HSE06 predicts that KMo₂O₂(PO₄)(P₂O₇) [C2/c, #15] has a high-frequency dielectric constant of 2.76, an index of refraction (n) of 1.66, a linear birefringence of 0.056, a normal-incidence reflectance below the band gap of 0.062 and an electronic polarizability αe of 24.0 Å³ per formula unit.
r2SCAN+U and HSE06 gives La2CoGeO6 [P21/c] a high-frequency dielectric constant of 4.43, an ε_ionic of 18.4, an index of refraction (n) of 2.10, a linear birefringence of 0.027, a normal-incidence reflectance below the band gap of 0.127 and an electronic polarizability αe of 15.3 Å³ per formula unit.
HSE06 predicts that CuZnCoF6 [C2/c] has a high-frequency dielectric constant of 2.45, an index of refraction (n) of 1.56, a linear birefringence of 0.044, a normal-incidence reflectance below the band gap of 0.048 and an electronic polarizability αe of 7.97 Å³ per formula unit.
r2SCAN gives yttrium niobate (YNbO₄) [P2/c, #13] a high-frequency dielectric constant of 4.55, an ε_ionic of 12.0, an index of refraction (n) of 2.13, a linear birefringence of 0.078, a normal-incidence reflectance below the band gap of 0.131 and an electronic polarizability αe of 9.48 Å³ per formula unit.
HSE06 gives Li₃AlSiO₅ [Pna2₁, #33] a high-frequency dielectric constant of 2.55, an index of refraction (n) of 1.60, a linear birefringence of 0.019, a normal-incidence reflectance below the band gap of 0.053 and an electronic polarizability αe of 8.01 Å³ per formula unit.
r2SCAN and HSE06 predicts that La₃OsO₇ [Cmcm, #63] has a high-frequency dielectric constant of 4.88, an ε_ionic of 31.1, an index of refraction (n) of 2.21, a linear birefringence of 0.105, a normal-incidence reflectance below the band gap of 0.142 and an electronic polarizability αe of 21.6 Å³ per formula unit.
r2SCAN gives CaAlTaO5 [C2/c] a high-frequency dielectric constant of 3.66, an ε_ionic of 23.7, an index of refraction (n) of 1.91, a linear birefringence of 0.065, a normal-incidence reflectance below the band gap of 0.098 and an electronic polarizability αe of 11.3 Å³ per formula unit.
r2SCAN and r2SCAN+rVV10 predicts that KPb2Br5 [I4/mcm] has a high-frequency dielectric constant of 4.62, an ε_ionic of 23.8, an index of refraction (n) of 2.15, a linear birefringence of 0.243, a normal-incidence reflectance below the band gap of 0.133 and an electronic polarizability αe of 32.2 Å³ per formula unit. In the lab, KPb2Br5 (monoclinic, P21/c) shows a refractive index of 2.191 (at 630 nm, middle principal value).
r2SCAN predicts that wurtz-stannite Li₂CdGeS₄ has a high-frequency dielectric constant of 4.54, an ε_ionic of 2.91, an index of refraction (n) of 2.13, a linear birefringence of 0.117, a normal-incidence reflectance below the band gap of 0.131 and an electronic polarizability αe of 22.1 Å³ per formula unit.
BLYP predicts that cadmium chromium selenide spinel has a high-frequency dielectric constant of 12.5. Experiment gives CdCr2Se4 (Fd-3m) an electronic permittivity of 11 (spinel, 295 K).
HSE06 predicts that tungsten dinitride (WN₂) [Fd-3m, #227] has a high-frequency dielectric constant of 7.58, an index of refraction (n) of 2.75, a linear birefringence of 0.000, a normal-incidence reflectance below the band gap of 0.218 and an electronic polarizability αe of 12.6 Å³ per formula unit.
r2SCAN predicts that SrAl₂As₂O₇ [R32, #155] has a high-frequency dielectric constant of 2.94, an ε_ionic of 3.89, an index of refraction (n) of 1.71, a linear birefringence of 0.094, a normal-incidence reflectance below the band gap of 0.069 and an electronic polarizability αe of 17.3 Å³ per formula unit.